Computed values

Compound & Symmetry & Case & Method & Result \\
\hline
MnRu2Ga & R-3m, no. 166 & +1.5% biaxial strain in the (10-10) plane & PET-OMat-S (machine-learned potential) & elastic strain energy 7.360 meV per atom; average in-plane stress (tensile positive) 5.708 GPa \\
Zr2Ni4GaSb & P-3m1, no. 164 & +2% uniaxial strain along [1-100], other dimensions held & MACE-MPA-0 (machine-learned potential) & elastic strain energy 4.713 meV per atom; applied uniaxial stress (σ > 0 for tension) 4.800 GPa \\
BeGeN2 & I-42d & +1.6% biaxial strain in the (001) plane & TM & elastic strain energy 4.111 meV per atom; average in-plane stress (tensile positive) 4.705 GPa \\
AgBC4N4 & P-43m & +2.25% uniaxial strain along [111], other dimensions held & GGA-PBEsol & elastic strain energy 1.488 meV per atom; applied uniaxial stress (σ > 0 for tension) 1.143 GPa \\
Cs2ZrBr5I & I4mm, no. 107 & +0.8% biaxial strain in the (100) plane & GGA-PBEsol & elastic strain energy 0.306 meV per atom; average in-plane stress (tensile positive) 0.164 GPa \\
CrV3P4 & Pm & +1% biaxial strain in the (001) plane & PET-MAD-S 1.6 (machine-learned potential) & elastic strain energy 2.250 meV per atom; average in-plane stress (tensile positive) 2.738 GPa \\
silver tungsten sulfide & I-42m, no. 121 & +2% uniaxial strain along [100] & r2SCAN+rVV10 & elastic strain energy 1.928 meV per atom; applied uniaxial stress (σ > 0 for tension) 1.272 GPa \\
Ti3Nb3Ge4 & Amm2, no. 38 & -2% biaxial strain in the (001) plane & SevenNet-l3i5 (machine-learned potential) & elastic strain energy 9.760 meV per atom; average in-plane stress (tensile positive) -4.804 GPa \\